First-principles data

| formula | space group | functional | result |
|---|---|---|---|
| LaMg4Cu2 | No. 65 | r²SCAN | Cu–Cu nearest-neighbor distance 2.44 angstrom; first-neighbor distance r(Mg–Cu) 2.73 angstrom; first-neighbor distance r(La–Cu) 3.26 angstrom |
| InNb3O9 | No. 4 | r²SCAN | first-neighbor distance r(Nb–O) 1.79 angstrom; first-neighbor distance r(In–O) 2.14 angstrom |